Simulation summary

- tetragonal SrMg7Zn8Si16As32 (I-4): r2SCANh net magnetic moment μ 0.00 μB/atom